Simulation summary

AcSbOSe2 (P4/nmm, No. 129); r2SCAN+rVV10; electric field gradient (EFG) Vzz at actinium nuclei 20.6 ×10²¹ V/m²; (Vxx − Vyy)/Vzz at the Ac site 0.00; electric field gradient (EFG) Vzz at antimony nuclei -18.8 ×10²¹ V/m²; (Vxx − Vyy)/Vzz at the Sb site 0.00; magnitude of CQ(Sb) 247 MHz; highest Sb NQR frequency 74.0 MHz